Computed values

Q: What does r2SCAN meta-GGA give for NaSbSe₂ (R-3m, no. 166)?
A: The formation enthalpy is -0.73 eV atom⁻¹.

Task: estimate the r2SCAN with HSE06 band edges result for a substitutional Be impurity at the B site in CuBSeS (Cc, no. 9).
Answer: (0/−) thermodynamic transition level above the valence band edge 0.07 eV and (0/−) thermodynamic transition level below the conduction band edge 2.31 eV

Task: estimate the PBE+D3 result for Li2BeF4 (R-3).
Answer: formation enthalpy -3.12 eV atom⁻¹
Measurements on Li2BeF4 (R-3) find a formation enthalpy of -2274 kJ/mol (298 K).

Task: estimate the HSE06 hybrid DFT result for YCuMnTe3 (Cmcm).
Answer: theoretical monolayer bandgap E_g 0.85 eV

Q: What does HSE06 + spin-orbit coupling give for the Al₀.₂₅In₀.₇₅As/In₀.₅Al₀.₅As₀.₁₂₅P₀.₈₇₅ heterojunction on a (001) InP substrate?
A: The ΔE_v (Al0.25In0.75As relative to In0.5Al0.5As0.125P0.875) is 0.421 eV, the theoretical band gap of Al0.25In0.75As is 0.878 eV and the theoretical band gap of In₀.₅Al₀.₅As₀.₁₂₅P₀.₈₇₅ is 1.804 eV.

Task: estimate the MACE-MPA-0 (machine-learned potential) result for fluorite-type In₂Au.
Answer: min. optical phonon freq. at Γ (imag. as negative) 105.3 cm-1

Task: estimate the DFT-LDA result for Mg₃BN₃ (magnesium boron nitride) (P4/mmm, no. 123) (remark: doubtful: the gap is so narrow that the bands may be inverted).
Answer: average electron effective mass 0.27 m_0

Q: What does r2SCAN meta-GGA give for AlPd₈Sb₂ (C2/m, no. 12)?
A: The average QTAIM atomic volume of Pd is 17.3 Å^3, the average QTAIM atomic volume of Al is 6.2 Å^3 and the average QTAIM atomic volume of Sb is 17.2 Å^3.

Q: What does r2SCAN+U give for NaNi2O4 (Pc)?
A: The mean atoms-in-molecules (AIM) charge on Na is 0.90 e, the mean atoms-in-molecules (AIM) charge on Ni is 1.49 e and the mean atoms-in-molecules (AIM) charge on O is -0.97 e.

Task: estimate the r2SCAN meta-GGA result for Pt₂Ni₆Fe (C2/m, no. 12).
Answer: net magnetic moment μ 0.90 Bohr magnetons per atom

Task: estimate the HSE06 hybrid DFT result for ordered In₀.₁₂₅Ga₀.₈₇₅N (Cm, no. 8).
Answer: theoretical SOC-corrected band gap 2.69 eV

Task: estimate the r2SCAN meta-GGA result for ordered Mg₀.₆Hg₀.₄S₀.₂Te₀.₈ (R3m, no. 160).
Answer: C13 26.74 GPa, C33 68.16 GPa, C44 11.76 GPa, VRH Poisson's ratio 0.345, longitudinal wave speed c_L in a polycrystal 3.369 km/s and S-wave velocity of the polycrystalline material 1.641 km/s